Computed values

Ac(CN2)F (Cmcm) | r2SCAN shifted to the HSE06 gap | refractive index for 589 nm light polarised parallel to the a-axis 1.79 | real part of the refractive index for E ∥ b at 589 nm 2.22 | refractive index for 589 nm light polarised parallel to the c-axis 1.88
PbTe3Tl4 (I4/mcm) | r2SCAN+rVV10 shifted to the HSE06 gap | ordinary refractive index at 589 nm 5.83 | refractive index for 589 nm light polarised parallel to the c-axis 6.08